DFT results

At the at 0 K, r²SCAN level, CsBaIrH$_{6}$ [P6$_{3}$mc, #186] shows a maximum r$_{ij}$^S of 4.14 pm/V, a largest n³r at constant strain of 28.6 pm/V and a maximum clamped electro-optic figure of merit n³r/ε (ε along the field) of 3.12 pm/V. According to DFT-PBE, pyrite-type osmium diselenide (remark: doubtful) has a mean density of states in a window of roughly ±0.4 eV centred on E$_{F}$ of 0.085 states/eV per atom. According to r²SCAN+rVV10, indium telluride chloride [P2$_{1}$/c, #14] has a ΔH$_{f}$ of -0.88 eV per atom. According to DFT (r2SCAN), Ti$_{2}$TaGe$_{2}$ [P4/mbm, #127] has a volume per atom of 16.0 Å3/atom.